With r2SCAN, we obtain for Y12Co5Te (Immm) a number of electrons per f.u. not assigned to any atom of 1.17.
Calculations on Ba2CoIr (R3m) with r2SCAN+rVV10 yield a number of electrons per f.u. not assigned to any atom of 0.08.
With r2SCAN, we obtain for Cs6K7 (P6_3/mmc) a number of electrons per f.u. not assigned to any atom of 0.86.
Calculations on Ba5Au2Ga (I4/mcm) with r2SCAN yield a number of electrons per f.u. not assigned to any atom of 0.05.
Calculations on HfZr5 (P-62m) with r2SCAN yield a number of electrons per f.u. not assigned to any atom of 0.08.
With r2SCAN, we obtain for Y12Ni6Pb (Im-3) a number of electrons per f.u. not assigned to any atom of 1.36.
With r2SCAN, we obtain for Li2Ca7TlN2 (Cmmm) a number of electrons per f.u. not assigned to any atom of 3.56.
Calculations on La12Ni6Ge (Im-3) with r2SCAN yield a number of electrons per f.u. not assigned to any atom of 0.44.
Calculations on HfCu (P4mm) with r2SCAN yield a number of electrons per f.u. not assigned to any atom of 0.09.
With r2SCAN+rVV10, we obtain for Ba4BiP (P4/mmm) a number of electrons per f.u. not assigned to any atom of 0.11.
Calculations on CaLa (P-3m1) with r2SCAN yield a number of electrons per f.u. not assigned to any atom of 0.31.
With r2SCAN, we obtain for Ba2PdAl2 (R-3m) a number of electrons per f.u. not assigned to any atom of 0.03.